Simulation summary

formula, symmetry, theory, result
rhombohedral Yb₂BiTe, R3̄m, SevenNet-l3i5 (machine-learned potential), cell volume V (hexagonal axes) 397.7 Å³; number of atoms in the cell 12
zinc-blende GaAs, F-43m, DFT-PBE, cell volume V (8 atoms) 189.9 Å³
low-temperature 4H-SrMnO₃, -, PBE+U, unit cell volume 488.0 Å³; number of atoms in the cell 40
cubic Sc₄Pt₄Bi₃Sb, P4̄3m, PET-OMAD-S (machine-learned potential), unit cell volume (Z = 1) 263.1 Å³; volume per atom 21.92 Å³
Li3Si2, P4/mbm, MACE-MPA-0 (machine-learned potential), unit-cell volume 153.6 Å³; number of atoms in the cell 10; volume per atom 15.36 Å³
orthorhombic Cu₅Hg, Cmmm, MACE-MPA-0 (machine-learned potential), unit cell volume 163.0 Å³; number of atoms in the cell 12
monoclinic MnAsO₄·H₂O, C2/c, DFT-PBEsol, unit cell volume 380.5 Å³; number of formula units Z 4; volume per atom 10.57 Å³
cubic Rb₂NaRhF₆, Fm3̄m, DFT-PBEsol, cell volume (40 atoms) 608.0 Å³
tetragonal Ti₃CrNi₁₂, P4/mmm, DFT-r2SCAN, volume of the conventional unit cell 181.0 Å³; number of formula units Z 1; volume per atom 11.31 Å³
tetragonal K₂NaAuO, P4/mmm, SevenNet-l3i5+D3(BJ) (machine-learned potential), cell volume V 124.1 Å³; number of atoms in the cell 5; volume per atom 24.82 Å³
LiVOF3, P21, PBE+U, unit cell volume 149.6 Å³; number of atoms in the cell 12
trigonal HfSi₃C₂Ge₂, P3m1, rev-vdW-DF2, unit cell volume (8 atoms) 123.7 Å³
tetragonal Ta₂Se, P4/nmm, optB86b-vdW, conventional cell volume (Z = 2) 113.2 Å³
orthorhombic BaCu₂Te₂, Pnma, DFT-r2SCAN, cell volume 517.0 Å³; number of formula units Z 4
monoclinic Sc₆SnTe₅, C2/m, r2SCAN+rVV10, conventional cell volume 606.0 Å³; number of formula units Z 2
delafossite InAgO₂, -, MACE-MPA-0 (machine-learned potential), unit cell volume (hexagonal axes) 186.9 Å³; number of atoms in the cell 12
tetragonal LaZn₄Si₃, P4/mmm, DFT-PBEsol, volume of the unit cell (Z = 1) 139.6 Å³
tetragonal NbVN, P4/nmm, vdW-DF3-opt2, cell volume (6 atoms) 69.46 Å³; volume per atom 11.58 Å³
tetragonal ThIr₂Si₂, P4/nmm, DFT-r2SCAN, unit cell volume (Z = 2) 173.3 Å³
rhombohedral BaCaC₂O₆, R3̄m, MACE-MPA-0 (machine-learned potential), cell volume V (hexagonal axes) 440.0 Å³; number of formula units Z 3
tetragonal Al₂Cu, P4/mmm, DFT-r2SCAN, unit-cell volume (3 atoms) 47.91 Å³
trigonal Cs₂MgVCl₆, P3̄m1, r2SCAN+rVV10, cell volume (Z = 1) 270.9 Å³
tetragonal Li₄Ca₂FeSiO₈, P4̄2m, r2SCAN+U, volume of the conventional unit cell (16 atoms) 169.4 Å³; volume per atom 10.59 Å³
tetragonal WTa₅Al₂, P4̄m2, PET-OMat-S (machine-learned potential), cell volume V (Z = 1) 138.2 Å³